- SrB2C2 in I4/mcm: r2SCAN vibrational entropy (50 K) 3.5 J/(mol K), vibrational entropy (100 K) 15.0 J/(mol K), vibrational entropy (200 K) 41.0 J/(mol K), vibrational entropy (298 K) 64.5 J/(mol K), vibrational entropy (600 K) 125.5 J/(mol K), vibrational entropy (1000 K) 181.0 J/(mol K)
- CsW3Cl9 in P-3: r2SCAN+U+rVV10 vibrational entropy (50 K) 68 J/(mol K), vibrational entropy (100 K) 170 J/(mol K), vibrational entropy (200 K) 335 J/(mol K), vibrational entropy (298 K) 451 J/(mol K), vibrational entropy (600 K) 668 J/(mol K), vibrational entropy (1000 K) 832 J/(mol K)
- Mo2O5 (molybdenum pentoxide) in Pmmn: r2SCAN+U+rVV10 vibrational entropy (50 K) 6.3 J/(mol K), vibrational entropy (100 K) 28.7 J/(mol K), vibrational entropy (200 K) 81.9 J/(mol K), vibrational entropy (298 K) 127.4 J/(mol K), vibrational entropy (600 K) 228.9 J/(mol K), vibrational entropy (1000 K) 312.2 J/(mol K)
- Cs3Fe2S4 in Pnma: r2SCAN+rVV10 vibrational entropy (50 K) 66.6 J/(mol K), vibrational entropy (100 K) 149.4 J/(mol K), vibrational entropy (200 K) 270.0 J/(mol K), vibrational entropy (298 K) 351.0 J/(mol K), vibrational entropy (600 K) 502.2 J/(mol K), vibrational entropy (1000 K) 616.5 J/(mol K)
- Sr2ZnUO6 in P21/c: r2SCAN vibrational entropy (50 K) 21 J/(mol K), vibrational entropy (100 K) 74 J/(mol K), vibrational entropy (200 K) 175 J/(mol K), vibrational entropy (298 K) 253 J/(mol K), vibrational entropy (600 K) 412 J/(mol K), vibrational entropy (1000 K) 535 J/(mol K)
- ordered Mg0.5Hg0.5S in R3m: r2SCAN vibrational entropy (50 K) 14.0 J/(mol K), vibrational entropy (100 K) 28.2 J/(mol K), vibrational entropy (200 K) 52.4 J/(mol K), vibrational entropy (298 K) 69.6 J/(mol K), vibrational entropy (600 K) 102.8 J/(mol K), vibrational entropy (1000 K) 127.8 J/(mol K)
- NbS in P-6m2: r2SCAN vibrational entropy (50 K) 2.0 J/(mol K), vibrational entropy (100 K) 11.2 J/(mol K), vibrational entropy (200 K) 32.0 J/(mol K), vibrational entropy (298 K) 48.6 J/(mol K), vibrational entropy (600 K) 81.0 J/(mol K), vibrational entropy (1000 K) 106.0 J/(mol K)
- PdB2O4 in I-42d: r2SCAN vibrational entropy (50 K) 2.1 J/(mol K), vibrational entropy (100 K) 11.9 J/(mol K), vibrational entropy (200 K) 40.6 J/(mol K), vibrational entropy (298 K) 70.7 J/(mol K), vibrational entropy (600 K) 153.3 J/(mol K), vibrational entropy (1000 K) 231.0 J/(mol K)